First-principles data

At the r2SCAN level, tetragonal hafnium tetrafluoride shows an isochoric specific heat at 298 K of 0.402 J/(g K).

At the r2SCAN level, Sn3Mg2O8 in C2/m shows an isochoric specific heat at 298 K of 0.456 J/(g K).

According to r2SCAN, Ca5As4P4 in C2/m has an isochoric specific heat at 298 K of 0.475 J/(g K).

According to r2SCAN+U, BiNiO5As in P-1 has an isochoric specific heat at 298 K of 0.358 J/(g K).

At the r2SCAN level, ZrMn2S4 in P4122 shows an isochoric specific heat at 298 K of 0.486 J/(g K).

According to r2SCAN, SrTiN2 in P4/nmm has an isochoric specific heat at 298 K of 0.471 J/(g K).

According to r2SCAN, W2AgYO8 in C2/m has an isochoric specific heat at 298 K of 0.328 J/(g K).

At the r2SCAN+rVV10 level, CaBaS2 in R-3m shows an isochoric specific heat at 298 K of 0.390 J/(g K).

At the r2SCAN level, BiCaSbO6 in P-31c shows an isochoric specific heat at 298 K of 0.367 J/(g K).

At the r2SCAN level, K2La(NO3)5·2H2O in Fdd2 shows an isochoric specific heat at 298 K of 0.776 J/(g K).

At the r2SCAN level, antifluorite dimagnesium carbide shows an isochoric specific heat at 298 K of 0.971 J/(g K).

According to r2SCAN, Zn2BaO3 in Immm has an isochoric specific heat at 298 K of 0.408 J/(g K).

According to r2SCAN+U, TaCrMn2O6 in R3 has an isochoric specific heat at 298 K of 0.441 J/(g K).

At the r2SCAN+rVV10 level, ZnMgSe2 in I-42d shows an isochoric specific heat at 298 K of 0.375 J/(g K).

At the r2SCAN level, ilmenite-type zinc metagermanate in R-3 shows an isochoric specific heat at 298 K of 0.493 J/(g K).

According to r2SCAN+U, V2O3F in Amm2 has an isochoric specific heat at 298 K of 0.667 J/(g K).

According to r2SCAN+rVV10, Al2SnTe in I-42d has an isochoric specific heat at 298 K of 0.306 J/(g K).

At the r2SCAN level, KBePO4 (potassium beryllium phosphate) in Pna21 shows an isochoric specific heat at 298 K of 0.772 J/(g K).

According to r2SCAN, NaInSi2O6 in C2/c has an isochoric specific heat at 298 K of 0.583 J/(g K).

At the r2SCAN level, Ta4Na2O11 in R-3c shows an isochoric specific heat at 298 K of 0.343 J/(g K).

According to r2SCAN+rVV10, In3RbS5 in P2/m has an isochoric specific heat at 298 K of 0.353 J/(g K).

At the r2SCAN level, Ba2ScO3F in I4mm shows an isochoric specific heat at 298 K of 0.390 J/(g K).

According to r2SCAN, BeLiNaF4 in Pnma has an isochoric specific heat at 298 K of 1.17 J/(g K).

At the r2SCAN+U level, FeCO3 in C2/c shows an isochoric specific heat at 298 K of 0.672 J/(g K).